Computed values

| compound | space group | system | method | remark | result |
|---|---|---|---|---|---|
| Sr3CoO5 | I4/mcm | - | r²SCAN+U | - | bulk modulus B 88 GPa |
| a-In40O60 (at.%) | - | C_O defect | HSE06 | this method failed its lab check; a learned potential made the glass; often metastable | standard deviation of the (-1/-2) charge transition level above the VBM across sites 0.31 eV |
| C18H32MnN2O8P2(010) | P-1 | H-terminated, with H, CH (out of CH2O), 2 H (out of C2H3), H, C2H (out of C2H3), CO, HO (out of CH2O), H, P and 2 H beneath, from the bulk band edges | r²SCAN+rVV10 | - | surface electron affinity χ 3.1 eV |
| C38H34N6O2 | P-1 | - | r²SCAN+rVV10 | - | hole mass along the b-axis 0.73 m_0; effective hole mass along a direction tilted 4° from the normal to the a–b plane 27 m_0 |
| Zn2VN3 | Cmc21 | native vanadium interstitial, in equilibrium with the host's decomposition products | r²SCAN with HSE06 band edges | further charges may be stable | E_f(q = +2, EF = E_VBM) 0.33 eV; E_f(q = +1, EF = E_VBM) 2.12 eV |
| Mn2Pd7Au2 | Imm2 | - | r²SCAN | - | maximum integrated spin magnetization within an atomic sphere 4.10 μB; avg. spin splitting (VBM − 1 eV to VBM) 0.025 eV; average spin splitting in the lowest 1 eV of unoccupied states 0.035 eV; largest transport spin polarization 12 %; energy difference E_non-AM − EAM between the most stable non-altermagnetic and altermagnetic orders 3.4 meV per magnetic atom |
| LaY3Zn3Ga | R-3m | ordered, space group R-3m, 50% unlike pairs | r²SCAN | - | density of electronic states g(E) within roughly 0.4 eV on either side of the Fermi level 0.755 states/eV per atom; total energy minus that of the R3m configuration in which 50% of pairs are unlike -7.506 meV/atom |
| Cr3Fe2Ir4 | Immm | - | r²SCAN | not the ground state; doubtful | longitudinal sound speed in the polycrystalline material 5.284 km/s; polycrystalline shear wave velocity 3.032 km/s; Debye temperature from elastic constants 421.9 K |
| SrCaSn2As2 | P4mm | - | r²SCAN+rVV10 | - | Im ε_inter at ħω = 3 eV 9.9; Im ε_inter at ħω = 5 eV 8.8 |
| 2H-tantalum(IV) sulfide | - | -3% isotropic strain within the (0001) plane | rev-vdW-DF2 | - | density of electronic states g(E) within roughly 0.2 eV on either side of the Fermi level 0.728 states/eV per atom; strain-induced change in total energy 31.37 meV/atom; average in-plane stress (tensile positive) -9.375 GPa |
| SrZr3O4F6 | Fm-3m | at 300 K | r²SCAN | - | heat-carrier mean free path (median) 18 nm; median group velocity vg of the heat carriers 3.0 km/s; τ_median of heat-conducting phonons 5.3 ps |
| CrPuO3 | Pnma | - | r²SCAN+U | - | shortest Cr–O bond length 1.97 Å; shortest Pu–O bond length 2.36 Å |